r²SCAN+rVV10 run on C24H28B2N16O2Sr (P-1) finished: nearest neighbours (O–H) = 0.99 Å, nearest neighbours (C–H) = 1.08 Å, nearest neighbours (C–N) = 1.32 Å, nearest neighbours (B–N) = 1.54 Å, nearest neighbours (Sr–O) = 2.47 Å
r2SCAN run on ZrTi2Pd4P4 (Pm) finished: nearest neighbours (Pd–P) = 2.35 Å, nearest neighbours (Ti–P) = 2.45 Å, nearest neighbours (Zr–P) = 2.62 Å
r2SCAN run on Al₅Ni₂V (I4/mmm, no. 139) finished: nearest neighbours (Ni–Al) = 2.41 Å, nearest neighbours (V–Al) = 2.75 Å
r2SCAN run on PdErGe (Imm2, no. 44) finished: nearest neighbours (Pd–Ge) = 2.53 Å, nearest neighbours (Er–Pd) = 2.92 Å, nearest neighbours (Er–Ge) = 2.95 Å
r2SCAN run on Cr4Mn2Al3C3 (C2/c) finished: nearest neighbours (Cr–C) = 1.96 Å, nearest neighbours (Mn–C) = 2.03 Å, nearest neighbours (Mn–Al) = 2.63 Å
r²SCAN+U run on Tl₂PbCuN₆O₁₂ (Fmmm, no. 69) finished: nearest neighbours (N–O) = 1.24 Å, nearest neighbours (Cu–N) = 2.05 Å, nearest neighbours (Pb–O) = 2.76 Å, nearest neighbours (Tl–O) = 3.07 Å
r²SCAN+U+rVV10 run on NiCl₂·2H₂O (C2/m, no. 12) finished: nearest neighbours (O–H) = 0.97 Å, nearest neighbours (Ni–O) = 2.02 Å, nearest neighbours (H–Cl) = 2.22 Å
r2SCAN run on NbCrMnTe₄ (Cm, no. 8) finished: nearest neighbours (Cr–Te) = 2.73 Å, nearest neighbours (Mn–Te) = 2.76 Å, nearest neighbours (Nb–Te) = 2.81 Å
r2SCAN run on AmBO₃ (Pnma, no. 62) finished: nearest neighbours (B–O) = 1.36 Å, nearest neighbours (Am–O) = 2.40 Å
r2SCAN run on ordered SrMgGe₀.₅Si₀.₅ (P4mm, no. 99) finished: nearest neighbours (Mg–Si) = 2.80 Å, nearest neighbours (Mg–Ge) = 2.82 Å, nearest neighbours (Sr–Ge) = 3.32 Å
r²SCAN+rVV10 run on C₄H₆O₂S₂ (P1̄, no. 2) finished: nearest neighbours (H–O) = 1.01 Å, nearest neighbours (C–H) = 1.09 Å, nearest neighbours (C–O) = 1.23 Å, nearest neighbours (C–S) = 1.81 Å
r2SCAN run on 2H-GaAgO₂ finished: nearest neighbours (Ga–O) = 1.99 Å, nearest neighbours (Ag–O) = 2.10 Å
r2SCAN run on Ca3Pd4Al4 (Immm) finished: nearest neighbours (Pd–Al) = 2.60 Å, nearest neighbours (Ca–Pd) = 3.02 Å
r2SCAN run on La2Pd4Al3Ge (P-4m2) finished: nearest neighbours (Pd–Al) = 2.52 Å, nearest neighbours (Pd–Ge) = 2.56 Å, nearest neighbours (La–Al) = 3.32 Å
r2SCAN run on Sc3MgAg4 (P4/mmm) finished: nearest neighbours (Mg–Ag) = 2.91 Å, nearest neighbours (Sc–Ag) = 2.93 Å
r²SCAN+U run on NiP₂O₇ (R3̄, no. 148) finished: nearest neighbours (P–O) = 1.53 Å, nearest neighbours (Ni–O) = 1.86 Å
r2SCAN run on PdZr₃ (Pm3̄n, no. 223) finished: nearest neighbours (Zr–Zr) = 2.74 Å, nearest neighbours (Zr–Pd) = 3.06 Å
r²SCAN+rVV10 run on KO₂F₂ (C2/m, no. 12) finished: nearest neighbours (O–O) = 1.16 Å, nearest neighbours (O–F) = 2.06 Å, nearest neighbours (K–F) = 2.59 Å
r²SCAN+rVV10 run on OsTl₃Br₂Cl₆ (C2/m, no. 12) finished: nearest neighbours (Os–Cl) = 2.30 Å, nearest neighbours (Tl–Cl) = 3.11 Å, nearest neighbours (Tl–Br) = 3.15 Å
r2SCAN run on RuZr₆N (P1̄, no. 2) finished: nearest neighbours (Zr–N) = 2.20 Å, nearest neighbours (Zr–Ru) = 2.60 Å
r2SCAN run on Zn₅Ag₂Ni (I4/mmm, no. 139) finished: nearest neighbours (Ni–Zn) = 2.56 Å, nearest neighbours (Zn–Zn) = 2.56 Å, nearest neighbours (Ag–Zn) = 2.74 Å
r2SCAN run on In₄Co (Im3̄m, no. 229) finished: nearest neighbours (Co–In) = 2.65 Å
r2SCAN run on HfLa₂CaP₄ (P2/m, no. 10) finished: nearest neighbours (Hf–P) = 2.70 Å, nearest neighbours (Ca–P) = 2.86 Å, nearest neighbours (La–P) = 2.92 Å
r2SCAN run on SnNiNb (P6₃/mmc, no. 194) finished: nearest neighbours (Ni–Sn) = 2.54 Å, nearest neighbours (Nb–Nb) = 2.91 Å